Compound & Space group & Theory & Remark & Result \\
\hline
Tl$_2$PbTe$_2$ & No. 166 & r2SCAN+rVV10 & - & volume of the unit cell (hexagonal axes, Z = 3) 539.9 Å³ \\
AuO$_2$ & No. 136 & r²SCAN & - & unit-cell volume (6 atoms) 71.20 Å³; volume per atom 11.87 Å³ \\
CdSn$_2$SSe$_2$ & No. 156 & PET-OMAD-S (machine-learned potential) & - & volume of the conventional unit cell (6 atoms) 144.2 Å³; volume per atom 24.03 Å³ \\
NbPt$_{12}$Ga$_3$ & No. 123 & r²SCAN & - & unit cell volume 242.2 Å³; number of atoms in the cell 16 \\
Cd2Zn3SeTe4 & R3m & MACE-MPA-0 (machine-learned potential) & - & unit cell volume (hexagonal axes) 936.0 Å³; number of atoms in the cell 30; volume per atom 31.20 Å³ \\
ordered BaLaTe$_{1.5}$S$_{0.5}$ & No. 8 & r²SCAN & - & unit cell volume 572.1 Å³; number of atoms in the cell 16 \\
TiNbMoCu$_5$ & No. 123 & SOGGA & - & volume of the unit cell 104.7 Å³; number of atoms in the cell 8 \\
Y2ScAu3O6 & C2/m & MACE-MPA-0 (machine-learned potential) & - & unit cell volume (24 atoms) 387.8 Å³ \\
AuInS$_2$ & No. 156 & AM05 & - & unit cell volume 101.0 Å³; number of atoms in the cell 4 \\
Ce2GdPt3Pb3 & Amm2 & r²SCAN & - & cell volume V 430.6 Å³; number of formula units Z 2 \\
ordered LiTa$_{0.5}$Nb$_{0.5}$O$_3$ & No. 148 & PBEsol & - & unit cell volume (hexagonal axes, 30 atoms) 315.6 Å³ \\
LiPd & No. 187 & PBE & - & cell volume 28.27 Å³; number of atoms in the cell 2 \\
HfZrTaTe$_6$ & No. 8 & rVV10 & - & unit cell volume (Z = 2) 542.9 Å³ \\
TiWAl4 & F222 & EAM (force field) & - & unit cell volume 409.3 Å³; number of formula units Z 4; volume per atom 17.05 Å³ \\
VN & No. 194 & GFN1-xTB (tight binding) & - & cell volume (Z = 2) 32.35 Å³ \\
Mg$_2$Hg$_4$Se$_3$S$_3$ & No. 1 & PBEsol & doubtful: it relaxed to a cell whose proportions differ from the given one's by over 8% & unit-cell volume (Z = 1) 312.2 Å³; volume per atom 26.02 Å³ \\
B2 NbRu & No. 221 & PBEsol & - & conventional cell volume 31.14 Å³; number of atoms in the cell 2 \\
hcp Sc & P63/mmc & PBE & - & conventional cell volume (2 atoms) 49.50 Å³ \\
CuBeSe$_2$ & No. 122 & r²SCAN & - & cell volume (Z = 4) 299.4 Å³ \\
Tl$_2$PBi & No. 122 & PET-OMAD-S (machine-learned potential) & - & unit-cell volume 527.2 Å³; number of formula units Z 4; volume per atom 32.95 Å³ \\
Ag$_2$ZnSiTe$_4$ & No. 121 & r²SCAN & - & unit cell volume (Z = 2) 479.4 Å³; volume per atom 29.96 Å³ \\
MgIn$_2$S$_4$ & No. 74 & r2SCAN+D3 & - & cell volume 614.3 Å³; number of formula units Z 4 \\
YCo$_2$B$_2$ & No. 70 & r²SCAN & - & cell volume V (Z = 8) 475.4 Å³; volume per atom 11.88 Å³ \\
NaC$_2$N$_2$Br & No. 12 & r²SCAN & - & unit cell volume (Z = 2) 217.1 Å³ \\